Calculated properties

compound  space group  method  result
K2LaAgI6  P-3m1  r²SCAN  cell volume V (10 atoms) 453.4 Å³
A15 Nb3Ir  -  GGA-PBEsol  volume of the unit cell (8 atoms) 133.0 Å³; volume per atom 16.63 Å³
NiRuF6  P312  r²SCAN  unit cell volume 92.51 Å³; number of formula units Z 1
TiNiB2  Pnma  GGA-PBE  cell volume V 148.3 Å³; number of formula units Z 4